Calculations on the Ni₄RhIn(011̄2) surface (P3m1) with r²SCAN yield a surface energy σ of 1.67 J/m2.
Calculations on P-4m2 HgCdTe2(001) [zincblende (100)] on I-42d AgInTe2(001) with r2SCAN+rVV10 (remark: not checked against measurements) yield a valence band offset (HgCdTe₂ relative to AgInTe₂) of -0.21 eV and a conduction band offset (HgCdTe₂ relative to AgInTe₂) of -0.54 eV.